First-principles data

## OsSb₂Te (space group C2, No. 5)
r2SCAN+rVV10 results
magnetic moment: 0.00 μB/formula unit

## CrRu₂Si (space group Fm-3m, No. 225)
PBE results
remark: not the ground state
magnetic moment: 2.01 μB/formula unit

## Zn₂SnSe₄ (space group I-42m, No. 121)
r2SCAN results
magnetic moment: 0.00 μB/formula unit

## NbV₃O₈ (space group Cmmm, No. 65)
HSE06 results
remark: the magnetic order is undecided
magnetic moment: 4.00 μB/formula unit

## CsRb₃Gd₄O₈ (space group R-3m, No. 166)
HSE06 results
remark: another spin order may be lower
magnetic moment: 28.0 μB/formula unit

## MnFe₂PtNi₈ (space group P4mm, No. 99)
PBE results
remark: another spin order may be lower
magnetic moment: 14.44 μB/formula unit

## Cs2Hg2ZnSnSb4 (space group P3m1)
HSE06 results
magnetic moment: 0.00 μB/formula unit

## Fe3Co (space group Cmmm)
WC results
magnetic moment: 8.67 μB/formula unit

## MnCo3PtNi3 (space group P-4m2)
PBEsol results
remark: doubtful; another spin order may be lower
magnetic moment: 9.73 μB/formula unit

## YFeCu (space group Imma, No. 74)
PBE results
remark: another spin order may be lower
magnetic moment: 1.28 μB/formula unit

## Ag₄Hg₄V₃O₁₂(AsO₄) (space group Pm, No. 6)
r2SCAN results
magnetic moment: 0.00 μB/formula unit

## Au₄Ge₅P₃ (space group P1, No. 1)
r2SCAN results
magnetic moment: 0.00 μB/formula unit